Simulation summary

Formula  Space group  Case  Method  Result
C1 Co2 Sc1  P6$_2$22, No. 180  -1.2% uniaxial deformation along [1$\bar{1}$00]  PBEsol+DMFT  electronic heat capacity coefficient γ 9.660 mJ/(mol K²)
N2 V3(0001)  R$\bar{3}$c, No. 167  thickness t = 9.4 Å  PBEsol+DMFT  electronic heat capacity coefficient γ 16.670 mJ/(mol K²)
ScPdAg2  I4/mmm  -  r2SCAN, harmonic  ratio of the lowest phonon gap's upper edge to its lower (1 if there is no gap) by r2SCAN 1; zero-point energy by r2SCAN 25.4 meV per atom; vibrational entropy at 298 K by r2SCAN 150.4 J/(mol K)
Ag1 Cr4 S8 Zn1  F$\bar{4}$3m, No. 216  -  r²SCAN  vibrational entropy (50 K) 28 J/(mol K); vibrational entropy (100 K) 99 J/(mol K); vibrational entropy (200 K) 253 J/(mol K); vibrational entropy (298 K) 371 J/(mol K); vibrational entropy (600 K) 601 J/(mol K); vibrational entropy (1000 K) 776 J/(mol K)
Fe2 Si2 Y1  I4/mmm, No. 139  -  PBEsol+DMFT  electronic heat capacity coefficient γ 14.480 mJ/(mol K²)
Ba2 Ge4 Ni5  C2/m, No. 12  -  ab initio molecular dynamics (r2SCAN, at a learned potential's melting point)  heat of fusion by ab initio dynamics 231 kJ/mol; change of volume on melting 5.9 %; volume of the crystal at the calculated melting point, by ab initio dynamics 20.35 Å³ per atom; density of the melt at the calculated melting point, by ab initio dynamics 6.01 g/cm³; mean diffusion coefficient of the melt's atoms at the calculated melting point, by ab initio dynamics 0.9 10⁻⁵ cm²/s; density of states at the Fermi level of the melt at the calculated melting point, by ab initio dynamics 0.64 per eV and atom
LaTiBN  P4/nmm  -  PBEsol+DMFT  electronic heat capacity coefficient γ 14.596 mJ/(mol K²)
Ga1 Mg3 Pd2  Fd$\bar{3}$m, No. 227  -  r²SCAN  energy above hull 0.0 meV/atom; cohesive energy 3.30 eV/atom; states at Fermi level 0.40 per eV per atom; unenhanced Sommerfeld coefficient 5.70 mJ/(mol K²); density 5.68 g/cm³